First-principles data

Within r²SCAN, Cd$_7$BeS$_6$Se$_2$ (P3m1) is found to have a volume of the unit cell (16 atoms) of 398.1 Å³.

Cu2Ge3As2Te2 (Pc) was studied in r2SCAN+rVV10, where its volume of the unit cell (36 atoms) equals 853.9 Å³.

Within EAM (force field), TaW4 (I4/m) is found to have a conventional cell volume of 162.0 Å³ and a number of atoms in the cell of 10.

Within LDA, SiGe (Pmma) is found to have a cell volume of 84.97 Å³ and a number of formula units Z of 2.

Within r2SCAN+rVV10, MgMnF$_6$ (magnesium manganese fluoride) (R$\bar{3}$) is found to have a cell volume V (hexagonal axes, Z = 3) of 270.0 Å³.

BiAlO3 (R3m) was studied in GGA-PBEsol, where its cell volume (hexagonal axes) equals 165.8 Å³, its number of atoms in the cell equals 15 and its volume per atom equals 11.05 Å³.

Na2ZnCl4 (I-42d) was studied in r2SCAN+rVV10, where its cell volume V (Z = 4) equals 693.6 Å³.

Within r2SCAN+rVV10, Cd$_4$I$_5$Cl (P3m1) is found to have a unit cell volume of 344.3 Å³, a number of atoms in the cell of 10 and a volume per atom of 34.43 Å³.

Within PET-OMat-S (machine-learned potential), Ta$_2$NbC$_3$ (tantalum niobium carbide) (P4/nmm) is found to have a conventional cell volume (Z = 2) of 135.5 Å³ and a volume per atom of 11.29 Å³.

Within HSE, Mg$_6$Se$_5$S (C2/m) is found to have a volume of the unit cell of 477.8 Å³ and a number of formula units Z of 2.

MoO$_3$ (molybdenum oxide) (P$\bar{1}$) was studied in r²SCAN, where its unit cell volume equals 757.7 Å³, its number of formula units Z equals 14 and its volume per atom equals 13.53 Å³.

Within r²SCAN, La$_2$Hf$_2$Ta$_2$N$_5$ (lanthanum hafnium tantalum nitride) (R$\bar{3}$m) is found to have a conventional cell volume (hexagonal axes) of 462.3 Å³, a number of formula units Z of 3 and a volume per atom of 14.01 Å³.